First-principles data

## BeCdSnSiP4 (I-4, #82)
HSE06 hybrid DFT results
unit-cell volume: 330.1 Å³
number of formula units Z: 2

## Ir4C (Pm-3m, #221)
PET-OMat-S (machine-learned potential) results
unit-cell volume: 67.51 Å³
number of formula units Z: 1

## Hf3PtS4Te4 (P2/m)
r²SCAN+rVV10 results
unit-cell volume: 319.7 Å³
number of formula units Z: 1

## ordered Cd0.75Hg0.25Se (P-43m, #215)
PET-OMAD-S (machine-learned potential) results
unit-cell volume: 226.4 Å³
number of atoms in the cell: 8

## Sb2SSeI2 (Pmn21)
PET-MAD-S 1.6+D3(BJ) (machine-learned potential) results
unit-cell volume (12 atoms): 372.1 Å³

## Sn4As3 (R-3m, #166)
r2SCAN meta-GGA results
unit-cell volume (hexagonal axes, 21 atoms): 533.4 Å³

## Nb2AlN (P6_3/mmc, #194)
r2SCAN meta-GGA results
unit-cell volume: 111.5 Å³
number of formula units Z: 2
volume per atom: 13.94 Å³

## In (Fm-3m)
PET-MAD-S 1.6 (machine-learned potential) results
unit-cell volume: 104.0 Å³
number of atoms in the cell: 4

## NaLiTa2O6 (R3, #146)
DFT-LDA results
unit-cell volume (hexagonal axes): 328.0 Å³
number of formula units Z: 3
volume per atom: 10.93 Å³

## InB2N3 (P3m1, #156)
PET-OMAD-S (machine-learned potential) results
unit-cell volume (6 atoms): 52.19 Å³

## Rb5LiO2S (P4/mmm, #123)
r²SCAN+rVV10 results
unit-cell volume: 266.8 Å³
number of formula units Z: 1

## Ra2MgF6 (I4/mmm, #139)
HSE06 hybrid DFT results
unit-cell volume: 287.8 Å³
number of atoms in the cell: 18
volume per atom: 15.99 Å³

## CsWBr6 (I-4m2)
r2SCAN meta-GGA results
unit-cell volume (16 atoms): 622.1 Å³
volume per atom: 38.88 Å³

## SnS2 (Pbcn)
r2SCAN meta-GGA results
unit-cell volume (Z = 4): 269.4 Å³

## Sn2SSe3 (P3m1, #156)
r²SCAN+D3(BJ) results
unit-cell volume: 146.3 Å³
number of formula units Z: 1

## Sr2MgAl2In (Cm, #8)
HSE06 hybrid DFT results
unit-cell volume (12 atoms): 336.0 Å³

## Fe2RhIr (Fm-3m)
r2SCAN meta-GGA results
unit-cell volume (Z = 4): 212.6 Å³

## Y2Be2SiO7 (P2_1, #4)
r2SCAN meta-GGA results
unit-cell volume: 761.0 Å³
number of formula units Z: 6

## NbCoB2 (Pnma, #62)
r2SCAN meta-GGA results
unit-cell volume (Z = 4): 153.4 Å³

## BaMgO2 (P4/nmm, #129)
r2SCAN meta-GGA results
unit-cell volume: 120.4 Å³
number of atoms in the cell: 8

## SrAlO3 (Pm-3m, #221)
r2SCAN meta-GGA results
unit-cell volume: 54.74 Å³
number of formula units Z: 1

## ThPd3Au4 (P4mm, #99)
r2SCAN meta-GGA results
unit-cell volume (Z = 1): 145.4 Å³

## Rb2Y2B2TeO10 (P2_1/c, #14)
r2SCAN meta-GGA results
unit-cell volume (34 atoms): 446.8 Å³
volume per atom: 13.14 Å³

## CaMgZnN2 (P3m1, #156)
r2SCAN meta-GGA results
unit-cell volume: 63.00 Å³
number of formula units Z: 1

## In2GaAl2N5 (I-4m2)
PET-OMAD-S (machine-learned potential) results
unit-cell volume: 250.3 Å³
number of formula units Z: 2
volume per atom: 12.51 Å³

## rhombohedral lead zirconate (R3m, #160)
r2SCAN meta-GGA results
remark: doubtful: two programs disagree under PBEsol
unit-cell volume (hexagonal axes, 15 atoms): 221.1 Å³

## BiCd4O(BO3)3 (Cm)
r2SCAN meta-GGA results
unit-cell volume: 439.9 Å³
number of formula units Z: 2

## CuAl2-type Ta2Ni (I4/mcm)
r2SCAN meta-GGA results
unit-cell volume (Z = 4): 185.4 Å³

## RbFeSe2 (C2/c, #15)
DFT (PBEsol) results
unit-cell volume: 443.1 Å³
number of atoms in the cell: 16

## Cr6PdPtN2 (Fm-3m, #225)
DFT-LDA results
unit-cell volume (Z = 4): 428.2 Å³

## Zr5Pt4Au (P4/mmm, #123)
r²SCAN+rVV10 results
unit-cell volume (Z = 1): 180.9 Å³

## Ti2Pd (Fmmm, #69)
r2SCAN meta-GGA results
unit-cell volume (Z = 4): 191.1 Å³